We ran SevenNet-0 (machine-learned potential) on GaAu3Mn (space group P21/m) and found that its shear modulus (Hill average) is 7.69 GPa, its Young's modulus (Hill average) is 22.52 GPa, its Poisson's ratio (Hill average) is 0.465, its longitudinal speed of sound in a polycrystal is 2.891 km/s, its transverse speed of sound in a polycrystal is 0.745 km/s and its elastic Debye temperature is 98.15 K. We ran r²SCAN+rVV10 with HSE06 band edges on MgO(100) [Fm-3m] covered by ZrCoBi(110) [F-43m] and found that its valence offset (film less substrate) is 3.56 eV and its conduction offset (film less substrate) is -1.84 eV. When BiCu3 (space group Pm-3m) is calculated with DFT (r2SCAN), the bulk modulus is 103 GPa. We ran DFT (r2SCAN) on Zn3Zr (space group Pmmn) and found that its field gradient Vzz (Zr) is -3.71 ×10²¹ V/m², its field gradient's asymmetry (Zr) is 0.46, its quadrupole coupling size (Zr) is 15.8 MHz and its highest NQR line (Zr) is 4.55 MHz. When CuTi3O (space group Cmcm) is calculated with DFT (r2SCAN), the superconducting gap is 0.36 meV, the gap spread is 56 %, the London penetration depth is 87 nm, the coherence length is 85 nm, the Sommerfeld coefficient with phonon enhancement is 14 mJ/(K² mol of formula units) and the states of both spins at Fermi level is 0.77 per eV per atom. When Ni2Hg2OF6 (space group Fd-3m) is calculated with r²SCAN+U, the electron density of states mass is 0.43 m_e, the effective density of conduction states at 300 K is 7e+18 per cm³, the distance to the next conduction band of its spin is 3.24 eV, the hole mass is 2.1 m_e, the hole density of states mass is 2.2 m_e and the effective density of valence states at 300 K is 8e+19 per cm³. When Fe2Mn2Ho2Si2CN (space group C2/m) (double counting: fixed, kelvin: 600) is calculated with PBEsol+DMFT at 600 K with a fixed double counting (remark: 4f levels left out), the magnetic ions' share of the states at the poorer edge of the gap by DMFT, taken as 0 if there is no gap or a wide band sets it is 0.00 %. When CsLiThO3 (space group Cmcm) is calculated with hybrid DFT (HSE06), the calculated least direct gap is 5.39 eV, the calculated band gap with spin-orbit coupling is 5.03 eV and the calculated least direct gap with spin-orbit coupling is 5.12 eV. When Co3Ni (space group Pm-3m) is calculated with DFT (r2SCAN), the mean Bader charge (Co) is 0.08 e and the mean Bader charge (Ni) is -0.23 e. When holes in tricalcium uranate (Ca3UO6) (space group R-3) is calculated with r²SCAN with spin–orbit coupling, the Seebeck coefficient at 900 K (doping 1e+18 per cm³) is 786 μV/K, the Seebeck coefficient at 900 K (doping 1e+19 per cm³) is 588 μV/K, the Seebeck coefficient at 900 K (doping 1e+20 per cm³) is 390 μV/K and the Seebeck coefficient at 900 K (doping 1e+21 per cm³) is 194 μV/K. When La4Ti3O12(10-14) [R-3] covered by BaO(100) [Fm-3m] is calculated with r²SCAN+rVV10 with HSE06 band edges, the valence offset (film less substrate) is 0.232 eV and the conduction offset (film less substrate) is -1.04 eV. When H incorporated on the O sublattice in indium gallium zinc oxide (ZnInGaO4) (space group R3m) (site 3a at 0 0 0.36) is calculated with DD-RSH-CAM (remark: further charges may be stable), the transition level above valence band (+1/0) is 4.44 eV and the transition level below conduction band (+1/0) is 0.03 eV. When interstitial H in K2Rb2OI2 (space group I4/mmm) (in the growth that favours it most) is calculated with r²SCAN+rVV10 with HSE06 band edges (remark: further charges may be stable), the formation energy with Fermi level in mid gap is -0.08 eV. We ran DFT (r2SCAN) on sodium tetrathiostannate (Na4SnS4) (space group P-421c) and found that its strongest infrared line is 218 cm-1, its strongest infrared line's intensity is 505 km/mol, its total infrared intensity is 2069 km/mol and its highest polar longitudinal frequency is 369 cm-1. We ran r²SCAN+rVV10 on MgTl2Te2 (space group P-3m1) and found that its bulk modulus is 25 GPa. We ran DFT (r2SCAN) on Au2AgF8 (space group C2) and found that its sizes of spin moments (with spin-orbit coupling, Ag) is 0.47 μB and its net spin moment (with spin-orbit coupling) is 0.93 μB per formula unit.